Simulation summary

As measured, unstrained AlN (adamantine, P63mc) has a band gap of 6.2 eV (300 K). With DFT-PBEsol, we obtain for aluminium nitride (+2% (0001) biaxial strain, out-of-plane dimension fixed) a calculated direct band gap of 3.643 eV.

With HSEsol, we obtain for AlSi₄C₄N in R3m a calculated band gap E_g of 2.02 eV.

When SnS2 (P-3m1) is measured, the smallest direct gap is 2.88 eV (CdI2 type (C6), direct transition, optical absorption). With HSE06@PBE, we obtain for 2H-stannic sulfide in P-3m1 a calculated direct band gap of 2.566 eV.

With PW91, we obtain for WTi2VO8 in Pmmm (-1.5% uniaxial strain along [100], other dimensions held) a net spin moment of 0.16 μB per atom.